Calculated properties

compound; space group; theory; avg. Im ε_inter for λ from 800 to 2500 nm
YTa₂Fe₃; P4/mmm; DFT (r2SCAN); 40